Calculated properties

- Ta2Se (P4/nmm): PBE+D3(BJ) unit cell volume (Z = 2) 109.1 Å³, volume per atom 18.19 Å³